Calculated properties

HgZnCu₄Ge₂S₂Se₆ in Cm was studied in PET-OMAD-S (machine-learned potential), where its cell volume V equals 677.8 Å³, its number of formula units Z equals 2 and its volume per atom equals 21.18 Å³.

Within PBE+D3, chalcopyrite-type ZnGeP₂ is found to have a cell volume V (Z = 4) of 316.0 Å³.

GaGeTe in R-3m was studied in r2SCAN+D4, where its cell volume V (hexagonal axes, 18 atoms) equals 501.1 Å³.

Within r²SCAN, PbSnS2 in P4/mmm is found to have a cell volume V (4 atoms) of 102.6 Å³.

SiSSe in I2₁2₁2₁ was studied in PET-MAD-S 1.6 (machine-learned potential), where its cell volume V equals 291.4 Å³, its number of formula units Z equals 4 and its volume per atom equals 24.28 Å³.

Within r²SCAN, CuCsO in Cmcm is found to have a cell volume V (Z = 4) of 313.1 Å³ and a volume per atom of 26.09 Å³.

NdPO4 in P21/c was studied in r²SCAN, where its cell volume V (Z = 4) equals 294.2 Å³.

C1b NiMnSb was studied in PBE0, where its cell volume V equals 208.0 Å³ and its number of formula units Z equals 4.

Within SevenNet-0 (machine-learned potential), IrV₁₁ in Immm is found to have a cell volume V of 323.9 Å³ and a number of formula units Z of 2.

Within GGA-PBEsol, Li12As2BiP in Imm2 is found to have a cell volume V (32 atoms) of 537.6 Å³ and a volume per atom of 16.80 Å³.

Within LDA, AlKSe₂ in I4̄2d is found to have a cell volume V of 429.1 Å³ and a number of formula units Z of 4.

Within r²SCAN, Bi5Ga2O12 in C2/m is found to have a cell volume V of 514.5 Å³ and a number of formula units Z of 2.

Within r²SCAN, Er2RuIr3 in P63/mmc is found to have a cell volume V (Z = 2) of 209.0 Å³ and a volume per atom of 17.42 Å³.

Within r²SCAN, InB₃N₄ in P4̄3m is found to have a cell volume V (Z = 1) of 64.56 Å³.

CoTi₃ in Pm3̄m was studied in GGA-PBEsol, where its cell volume V (Z = 1) equals 57.91 Å³.

AgZn₃YBa in Cc was studied in r²SCAN, where its cell volume V equals 582.0 Å³ and its number of formula units Z equals 4.